## CrMg3N3 (Cmcm)
DFT (r2SCAN) results
energy above hull: 88 meV/atom
cohesive energy: 4.10 eV/atom
density: 3.41 g/cm³

## CrPS (P2_13)
DFT (r2SCAN) results
energy above hull: 76 meV/atom
cohesive energy: 3.94 eV/atom
density: 3.89 g/cm³

## CdMgS2 (C2/m)
DFT (r2SCAN) results
energy above hull: 74 meV/atom
cohesive energy: 3.34 eV/atom
density: 3.67 g/cm³

## C24H34CoN2O10 (P-1)
r2SCAN+rVV10 results
energy above hull: 116 meV/atom
cohesive energy: 4.75 eV/atom
density: 1.59 g/cm³

## bismuth telluride (R3m)
r2SCAN+rVV10 results
energy above hull: 10 meV/atom
cohesive energy: 2.78 eV/atom
density: 7.50 g/cm³
formation energy with spin-orbit coupling: -0.180 eV/atom
experiment: Bi2Te3 (R-3m): cohesive energy 2.34 eV per atom (heats of formation), formation enthalpy -77.4 kJ/mol (298 K); Bi2Te3 (tellurobismuthite, Bi2Te2S type, R-3m): density 7.862 g/cm³ (298 K, X-ray diffraction)

## F7GaLi4 (F-43m)
DFT (r2SCAN) results
energy above hull: 39 meV/atom
cohesive energy: 4.34 eV/atom
density: 2.77 g/cm³

## W2NCl8 (P-1)
r2SCAN+U+rVV10 results
energy above hull: 40 meV/atom
density: 4.12 g/cm³

## nitrochlorobenzene (P-1)
r2SCAN+rVV10 results
energy above hull: 287 meV/atom
cohesive energy: 5.13 eV/atom
density: 1.76 g/cm³

## LiAcAsH (P4/nmm)
DFT (r2SCAN) results
energy above hull: 0.0 meV/atom
cohesive energy: 3.71 eV/atom
density: 6.64 g/cm³
formation energy with spin-orbit coupling: -1.131 eV/atom

## C8H8N2Se (P2_1/c)
r2SCAN+rVV10 results
energy above hull: 157 meV/atom
cohesive energy: 4.91 eV/atom
density: 1.83 g/cm³

## Cs2LiVF6 (C2/m)
r2SCAN+U results
energy above hull: 14 meV/atom
density: 4.22 g/cm³

## CsGa2H8Rb (R-3m)
DFT (r2SCAN) results
energy above hull: 10 meV/atom
cohesive energy: 2.41 eV/atom
density: 2.69 g/cm³

## Li3Sc3Se8Zr (R-3m)
DFT (r2SCAN) results
energy above hull: 4 meV/atom
cohesive energy: 4.62 eV/atom
density: 4.41 g/cm³

## GdS2Tl (P6_3/mmc)
r2SCAN+rVV10 results
energy above hull: 0.0 meV/atom
cohesive energy: 4.89 eV/atom
density: 6.73 g/cm³
formation energy with spin-orbit coupling: -1.653 eV/atom

## HfO4Sn (I4_1md)
DFT (r2SCAN) results
energy above hull: 50 meV/atom
cohesive energy: 6.28 eV/atom
density: 8.09 g/cm³
formation energy with spin-orbit coupling: -2.780 eV/atom

## Cl6Rb3Sb (P2_1/c)
r2SCAN+rVV10 results
energy above hull: 22 meV/atom
cohesive energy: 3.15 eV/atom
density: 2.96 g/cm³
formation energy with spin-orbit coupling: -1.832 eV/atom